Simulation summary

crystal; space group; method; electronic mean free path at T = 300 K [nm]
Mo2VNb; F-43m, No. 216; DFT (r2SCAN); 10.85